formula	space group	system	theory	remark	result	experiment
Pb2VF8	C2/m	-	r²SCAN+U	-	average Bader volume of Pb 21.1 Å³; average Bader volume of V 6.5 Å³; average Bader volume of F 15.4 Å³	-
Y2Co3Ga5	Ibam	-	r2SCAN	-	magnetization 0.056 T; spin polarization at the Fermi level -3 %	-
ScPd2	Pnma	-	r2SCAN	-	ε″ (interband, 3 eV) 15; ε″ (interband, 5 eV) 11	-
Sc3In2AgSe8	R3m	-	MACE-MPA-0 (machine-learned potential)	-	lowest zone-centre optic mode frequency (negative when imaginary) 36.11 cm-1	-
Ca3AgAu4	P4/mmm	-	r2SCAN	-	shear modulus 20.9 GPa; modulus of elasticity 56.5 GPa; ν 0.35; density 9.63 g/cm3; bulk modulus of elasticity 63.7 GPa; universal elastic anisotropy index 0.61	-
Sb on SiGe(110)	-	-	r2SCAN	-	interfacial energy 0.517 J/m²	-
Sr2Zn4Ga3Sn	P-4m2	-	r2SCAN	-	bulk modulus B 57 GPa	-
Ag5Cu4	R3	Cd substituting for Ag (site 1 of 3), 1 in 20	MS0	-	mean density of states in a window of roughly ±0.4 eV centred on E_F 0.281 states/eV per atom	-
Y4MgAg2Zn	R-3m	-	r2SCAN	-	ε″ (interband, 3 eV) 10; ε″ (interband, 5 eV) 4.8	-
SrMo2O2(P2O7)2	P21/c	-	r²SCAN+U	-	energy above the convex hull 0.0 meV/atom; density 3.72 g/cm3	-
La4Ru3	C2/m	-	r2SCAN	-	shear modulus 12.4 GPa; modulus of elasticity 34.8 GPa; ν 0.41; density 8.25 g/cm3; bulk modulus of elasticity 60.6 GPa; universal elastic anisotropy index 1.1	-
LaY3Au2	Pmc21	-	r2SCAN	-	ε″ (interband, 0.5 eV) 49; ε″ (interband, 0.75 eV) 30; ε″ (interband, 1 eV) 31; ε″ (interband, 1.25 eV) 29; ε″ (interband, 1.5 eV) 25; ε″ (interband, 2 eV) 17	-
AgPdTe4	P2/m	-	r²SCAN+rVV10	-	ε_1 at 633 nm -19; imaginary part of the dielectric constant at a wavelength of 633 nm 21	-
CaSiTeO6	P312	-	PBEsol	doubtful	c-axis κ_lat at 300 K 5.290 W m-1 K-1	-
Sc4Sb2AsS	P2/m	-	r2SCAN	-	optical reflectivity R at 450 nm 41 %; optical reflectivity R at 550 nm 38 %; optical reflectivity R at 633 nm 37 %; optical reflectivity R at 650 nm 37 %	-
A15 Cr3Si	-	-	HSE06	-	ΔE_f -0.05 eV/atom	formation enthalpy = -30 kcal/mol, or -0.325 eV/atom (298 K)
famatinite (Cu3SbS4)	-	electrons as charge carriers	r²SCAN + SOC	The undoped crystal's own electrons and holes change the coefficient by 10 μV/K or more up to 10²⁰ per cm³ at 300 K, up to 10²¹ at 600 K and up to 10²¹ at 900 K, and the second set's often at heavier doping and lower temperature too. Those values, of which some even have their sign reversed, hang on the overlap, and on giving electrons and holes the same relaxation time. r2SCAN can close a real gap. HSE06 gives these bands a gap of 0.43 eV	peak relaxation-time-normalized power factor at 300 K 2.6 ×10¹⁰ W/(m K² s); peak relaxation-time-normalized power factor at 600 K 7.2 ×10¹⁰ W/(m K² s); peak relaxation-time-normalized power factor at 900 K 5.7 ×10¹⁰ W/(m K² s)	-
amorphous indium-germanium-arsenic-tellurium (20 at.% In, 12 at.% Ge, 9 at.% As and 59 at.% Te)	-	-	r²SCAN with HSE06's shift	a learned potential made the glass; this method failed a lab check: Tauc gap, between like materials	calculated Tauc bandgap E_g 0.749 eV	-
Ba6Pt2AuN	R3	-	r2SCAN	-	calculated band gap 0.00 eV	-
Tm6ReO12	R-3	-	r2SCAN	-	electron effective mass for density of states calculations 4.8 m_0; effective density of states in the conduction band at 300 K 2.6e+20 cm^-3; energy distance to the next-lowest conduction band with the same spin orientation 0.00 eV; separation between E_c↑ and E_c↓ 0.33 eV; hole effective mass m_p* 9.5 m_0; m*_DOS,h 12 m_0	-
YNi3Ga2	P6/mmm	-	r2SCAN	-	Fermi-level DOS projected onto Y 4d orbitals (per eV per Y atom) 0.51; Fermi-level DOS projected onto Ni 3d orbitals (per eV per Ni atom) 0.44; Fermi-level DOS projected onto Ga 4s orbitals (per eV per Ga atom) 0.025; Fermi-level DOS projected onto Ga 4p orbitals (per eV per Ga atom) 0.31	-
Ga7BN8	Cm	point defect Ga_i	r²SCAN with HSE06 band edges	further charges may be stable	full width at half maximum of the emission band at 300 K for hole capture at charge +2 0.75 eV	-
Ti4C2SbAs	P-6m2	-	r2SCAN	-	5p-projected electron count per Sb site in the occupied bands 3.5; DOS-weighted average of E − E_F over occupied Sb 5p states -4.09 eV; 4s-projected electron count per As site in the occupied bands 1.6; DOS-weighted average of E − E_F over occupied As 4s states -11.24 eV; 4p-projected electron count per As site in the occupied bands 3.7; DOS-weighted average of E − E_F over occupied As 4p states -3.36 eV	-
SrSc2F8	C2/m	-	r2SCAN	-	splitting of the top two valence bands 0.28 eV	-